Calculated properties

DFT (r2SCAN) run on Hf3FeZn2 [Cmmm] finished: site moments (Fe) = 1.71 μB
DFT (r2SCAN) run on Pt₂FeV [Pmmn, #59] finished: site moments (V) = -1.58 μB, site moments (Fe) = 3.17 μB, site moments (Pt) = 0.18 μB
DFT (r2SCAN) run on Co₂MnHf₃ [P4/mmm, #123] finished: site moments (Mn) = -0.34 μB, site moments (Co) = 1.32 μB
r²SCAN+rVV10 run on PuRb₂O₂Br₄ [C2/m, #12] finished: site moments (Pu) = 1.62 μB, site moments (O) = -0.10 μB
r²SCAN+U run on UTl₂KCl₆ [C2/m, #12] finished: site moments (U) = 2.71 μB
DFT (r2SCAN) run on IrCo₄Hf [F4̄3m, #216] finished: site moments (Hf) = -0.26 μB, site moments (Co) = 1.87 μB, site moments (Ir) = 0.64 μB
r²SCAN+U run on Zr₂AmCeO₇ [Imma, #74] finished: site moments (Ce) = 0.92 μB, site moments (Am) = 5.43 μB
DFT (r2SCAN) run on AlZr₃ [Pm3̄n, #223] finished: site moments (Zr) = 0.06 μB
r²SCAN+U+rVV10 run on Cr₂SrCs₃Cl₉ [C2, #5] finished: site moments (Cr) = 3.45 μB
DFT (r2SCAN) run on Zn₃CdRb₂F₁₂ [R3̄m, #166] finished: site moments (Cd) = 0.04 μB, site moments (Zn) = 0.22 μB
r²SCAN+rVV10 run on CsPuP2S7 [P21/c] finished: site moments (Pu) = 4.78 μB
r²SCAN+U run on In₂CeTlBr₆ [R3, #146] finished: site moments (Ce) = 1.01 μB
DFT (r2SCAN) run on Sc₄As₃ [I4̄3d, #220] finished: site moments (Sc) = 0.38 μB, site moments (As) = -0.03 μB
r²SCAN+U run on PuAg₂BaCl₈ [P1̄, #2] finished: site moments (Pu) = 3.92 μB
r²SCAN+U run on CrInBaF₆ [P3m1, #156] finished: site moments (Cr) = 2.40 μB
DFT (r2SCAN) run on MgYSr₂ [P4mm, #99] finished: site moments (Y) = 0.34 μB
DFT (r2SCAN) run on UEu₂CaN₄ [I4/mmm, #139] finished: site moments (Eu) = 6.39 μB, site moments (U) = 0.76 μB
DFT (r2SCAN) run on In₄MnCuS₈ [R3m, #160] finished: site moments (Cu) = -0.15 μB, site moments (Mn) = 3.99 μB
DFT (r2SCAN) run on Ti6TaIn3 [P21/m] finished: site moments (Ta) = -0.08 μB
r²SCAN+U run on RbGaUCl6 [P-31c] finished: site moments (U) = 1.89 μB
DFT (r2SCAN) run on AuScSr [P4/nmm, #129] finished: site moments (Sr) = 0.05 μB, site moments (Sc) = 0.17 μB
DFT (r2SCAN) run on La3ScZn4 [P4/mmm] finished: site moments (Sc) = 0.07 μB
r²SCAN+U+rVV10 run on Fe₂Tl₃Cl₈ [P1̄, #2] finished: site moments (Fe) = 3.71 μB
r²SCAN+rVV10 run on CuNiMnTe3 [P21/m] finished: site moments (Cu) = -0.04 μB, site moments (Ni) = -0.48 μB, site moments (Mn) = 3.85 μB
DFT (r2SCAN) run on NpPtSrO₆ [P3̄1c, #163] finished: site moments (Np) = 1.06 μB, site moments (O) = -0.05 μB
r²SCAN+rVV10 run on Ir₂RhBa₈ [C2/m, #12] finished: site moments (Rh) = 0.08 μB
DFT (r2SCAN) run on UAg₂Tl₂S₄ [C2/m, #12] finished: site moments (U) = 1.95 μB
DFT (r2SCAN) run on IrTiCa [P4/nmm, #129] finished: site moments (Ti) = 0.10 μB
DFT (r2SCAN) run on Fe2Ni3Rh3 [Pmmm] finished: site moments (Fe) = 3.27 μB
DFT (r2SCAN) run on Ce3Y5N8 [R-3m] finished: site moments (Ce) = 0.52 μB
r²SCAN+U run on Na4LiFeF8 [Cmmm] finished: site moments (Fe) = 4.08 μB
DFT (r2SCAN) run on Ni₅Co₆Fe [Immm, #71] finished: site moments (Fe) = 2.98 μB